At the DFT (r2SCAN) level, thorium rhodium silicide (ThRh2Si) [Cmcm, no. 63] shows a cell volume V of 297.0 Å³ and a number of atoms in the cell of 16. According to DFT (PBEsol), strontium magnesium aluminum germanide (SrMgAl2Ge2) [P-3m1, no. 164] has a cell volume V of 126.3 Å³, a number of formula units Z of 1 and a volume per atom of 21.05 Å³. According to HSEsol, HfNi2Zn intermetallic [P4/mmm, no. 123] has a cell volume V (4 atoms) of 54.31 Å³ and a volume per atom of 13.58 Å³. According to DFT (r2SCAN), AlVO4 [Cmcm] has a cell volume V (24 atoms) of 258.0 Å³. According to HSE03, titanium tantalum vanadium nitride (TiTa3V2N6) [R32, no. 155] has a cell volume V (hexagonal axes, Z = 3) of 347.3 Å³ and a volume per atom of 9.646 Å³. According to rSCAN, titanium palladium telluride (TiPdTe4) [P-3m1, no. 164] has a cell volume V of 165.7 Å³ and a number of formula units Z of 1. According to r²SCAN+SOC, chalcopyrite TlCuSe2 has a cell volume V (Z = 4) of 408.7 Å³ and a volume per atom of 25.54 Å³. According to DFT (r2SCAN), yttrium rhodium silicide (YRhSi) [P4/nmm, no. 129] has a cell volume V (Z = 2) of 112.6 Å³ and a volume per atom of 18.77 Å³. According to PET-OMat-S (machine-learned potential), TaNb intermetallic [P21/m, no. 11] has a cell volume V (4 atoms) of 73.22 Å³. At the DFT (r2SCAN) level, Zr4GeC2S [P-6m2, no. 187] shows a cell volume V (8 atoms) of 128.5 Å³ and a volume per atom of 16.06 Å³. According to r²SCAN+rVV10, Rb2Fr2OBr2 [P-62m, no. 189] has a cell volume V (Z = 3) of 802.2 Å³. At the DFT (PBEsol) level, MgCuNiAl [F-43m] shows a cell volume V of 209.5 Å³ and a number of formula units Z of 4. At the DFT (PBEsol) level, barium calcium sulfide (Ba3CaS4) [P4/mmm, no. 123] shows a cell volume V of 237.8 Å³ and a number of formula units Z of 1. At the r²SCAN+rVV10 level, KNaZn2P2 [P-3m1] shows a cell volume V of 128.8 Å³, a number of formula units Z of 1 and a volume per atom of 21.46 Å³. At the optB88-vdW level, Ga2SeTe2 [R-3m, no. 166] shows a cell volume V (hexagonal axes) of 393.4 Å³, a number of atoms in the cell of 15 and a volume per atom of 26.22 Å³. At the DFT (r2SCAN) level, manganese antimonide (Mn3Sb2) [P42/mcm, no. 132] shows a cell volume V (Z = 2) of 250.2 Å³. According to DFT (PBEsol), iridium germanide (Ir3Ge7) [Im-3m, no. 229] has a cell volume V (Z = 4) of 653.7 Å³. According to DFT (PBEsol), Rb2TlI3 [Immm] has a cell volume V (12 atoms) of 549.8 Å³. At the DFT (r2SCAN) level, Al2Mg3Si3O12 garnet shows a cell volume V (Z = 8) of 1501 Å³ and a volume per atom of 9.380 Å³. At the SevenNet-l3i5 (machine-learned potential) level, zirconium titanium oxide (ZrTiO4) [Pmn21, no. 31] shows a cell volume V (12 atoms) of 233.7 Å³ and a volume per atom of 19.48 Å³. According to r²SCAN+rVV10, Ag2BaSiSe3S [P1, no. 1] has a cell volume V (8 atoms) of 199.8 Å³. According to DFT (r2SCAN), cesium silver neptunium sulfide (CsAgNpS3) [Cmcm, no. 63] has a cell volume V (24 atoms) of 669.1 Å³ and a volume per atom of 27.88 Å³. According to DFT (r2SCAN), rock-salt HfN has a cell volume V (8 atoms) of 92.64 Å³. According to PBE+D3(BJ), Sb2S3 [Pnma] has a cell volume V of 468.1 Å³, a number of formula units Z of 4 and a volume per atom of 23.40 Å³.